First-principles data

[r2SCAN+rVV10] Cu₂ZnSnS₄(100) covered by SrHg(100): minimum atom–atom distance between film and substrate = 2.85 Å, interface dipole = -1.47 eV
[r2SCAN meta-GGA] MgCd7Se8 (space group F-43m): high-frequency dielectric constant ε∞ (r2SCAN) = 6.12
[HSE06 hybrid DFT] tetragonal Tl₂CuSbS₄ (space group I4̄, No. 82): computed Eg = 1.57 eV
[r2SCAN+rVV10] rhombohedral Cs₃Rb₃MgCl₈ (space group R3̄m, No. 166): E_hull = 60 meV per atom, cohesive energy per atom = 3.40 eV per atom, ρ = 2.81 g/cm3
[HSE06 hybrid DFT] rhombohedral ordered CdSnS₁.₅Se₀.₅ (space group R3m, No. 160), at the lattice parameters of Pb₂Sn₂S₃Se: computed Eg = 0.88 eV
[r2SCAN meta-GGA] Fe15GaAl4 (space group P4/mmm): Js = 1.74 T, electron spin polarisation at εF = -46 %
[r2SCAN meta-GGA] Hf5TaSi4 (space group P4/m): average volume per atom = 17.5 Å^3/atom
[r2SCAN meta-GGA] monoclinic Ir₈Ge₇B (space group Pm, No. 6): average volume per atom = 14.9 Å^3/atom
[HSE06 with spin–orbit coupling] beta-CdC₂O₄, hole-type charge carriers: maximum PF/τ at 300 K = 26 ×10¹⁰ W/(m K² s), maximum PF/τ at 600 K = 45 ×10¹⁰ W/(m K² s), maximum PF/τ at 900 K = 55 ×10¹⁰ W/(m K² s)
[r2SCAN meta-GGA] rhombohedral ordered Mg₀.₂₅Cd₀.₇₅Te (space group R3m, No. 160): lowest zone-center optical phonon frequency (negative if imaginary) = 24.33 cm-1, one-third of the trace of the high-frequency dielectric tensor = 6.757, static refractive index n(0) averaged over directions = 2.599
[r2SCAN+rVV10] BaSrBi4 (space group Pm) (remark: metallic, and in good metals electrons carry most of the heat): bulk-to-shear modulus ratio = 1.77, vl = 2.63 km s⁻¹, transverse wave speed cT = 1.50 km s⁻¹, mean sound speed = 1.66 km s⁻¹, Debye temperature (ΘD) = 150 K, minimum phonon thermal conductivity = 0.29 W/(m·K)
[r2SCAN meta-GGA] Rb3Sr3IrO8 (space group R-3m): unscreened plasma frequency = 0.95 eV, root mean square (RMS) electron velocity on the Fermi surface = 1.10 ×10⁵ m/s, figure of merit ρ0λ = 62.8 ×10⁻¹⁶ Ω m², ωp,min = 0.75 eV, largest intraband plasma frequency = 1.04 eV, figure of merit ρλ along the optimal transport axis = 55.0 ×10⁻¹⁶ Ω m²
[r2SCAN+rVV10] InTe2 (space group C2/m): C11 = 52.6 GPa, C12 = 18.9 GPa, C13 = 14.5 GPa, C22 = 81.7 GPa, C23 = 16.9 GPa, C33 = 31.0 GPa
[r2SCAN meta-GGA] amorphous SiO₂/LaOs interface (remark: a learned potential made the glass): Φm,eff = 3.13 eV, Φm of the separated electrode = 2.55 eV, work of separation with slabs frozen at the interface geometry = 1.96 J/m2
[r2SCAN with HSE06 band edges] tetragonal AlTaO₄ (space group I4₁md, No. 109) (remark: only lower bounds): p-type Fermi-level pinning energy relative to the valence band maximum = 1.62 eV, n-type doping limit below the CBM = 0.22 eV
[r2SCAN+rVV10] Sb₂Se₃(100) covered by Co₂B(101) (remark: this method failed a lab check: work of separation): work of separation per unit area = 1.95 J/m2
[r2SCAN+rVV10] InSbS (space group Pnma): ΔHf = -0.49 eV per atom
[HSE06 with spin–orbit coupling] tetragonal ordered CuIn₀.₅Ga₀.₅S₂ (space group I4̄, No. 82), hole-type charge carriers: thermoelectric power at 300 K and a carrier density of 1e+18 cm⁻³ = 614 μV/K, thermoelectric power at 300 K and a carrier density of 1e+19 cm⁻³ = 416 μV/K, thermoelectric power at 300 K and a carrier density of 1e+20 cm⁻³ = 224 μV/K, thermoelectric power at 300 K and a carrier density of 1e+21 cm⁻³ = 73 μV/K
[r2SCAN meta-GGA] hcp Hf(101̄3) (space group P6₃/mmc, No. 194): electron work function = 3.48 eV; vs experiment: Hf (P63/mmc): work function 3.9 eV (commercially pure, 0.2-3% Zr)
[r2SCAN+rVV10 with HSE06 band edges] orthorhombic ordered ZnTe₀.₈S₀.₂ (space group Imm2, No. 44), tellurium vacancy, Wyckoff 4d, x = 0, y = 0.3, z = 0.29: (2+/0) charge transition level above the VBM = 0.52 eV, (2+/0) charge transition level below the CBM = 1.45 eV, (0/2−) charge transition level above the VBM = 1.45 eV, (0/2−) charge transition level below the CBM = 0.52 eV
[r2SCAN meta-GGA] Y2AuGa3 (space group Cm): C46 = 5.7 GPa
[r2SCAN shifted to the HSE06 gap] orthorhombic KCaCd₂F₈ (space group Pmmm, No. 47): computed onset energy in excess of the band gap Eg = 0.34 eV, direct-transition absorption onset at α = 10 × 10⁴ cm⁻¹ = 5.42 eV, direct absorption coefficient at 589 nm = 0.00 per μm, ideal solar conversion efficiency of a 0.5 micron thick PV cell without phonon-assisted absorption = 5.2 %
[HSE06 hybrid DFT] Ag2PdCr2O6 (space group C2/m): magnitude of the largest Cr magnetic moment within atomic spheres = 2.42 μ_B
[r2SCAN meta-GGA] trigonal Cs₃Tl(SO₄)₂ (space group P3̄m1, No. 164): ΔHf = -1.86 eV per atom